{"formula": "monoclinic La1 O8 P2 V1", "sg": "C2, #5", "xc": "r2SCAN+U", "V_zz at the La nucleus [×10²¹ V/m²]": -18.3, "asymmetry parameter of the electric field gradient at La": 0.12, "modulus of the lanthanum nuclear quadrupole coupling e²Qq/h [MHz]": 91.1, "highest nuclear quadrupole resonance frequency of lanthanum [MHz]": 19.5, "V_zz at the V nucleus [×10²¹ V/m²]": 7.85, "asymmetry parameter of the electric field gradient at V": 0.46}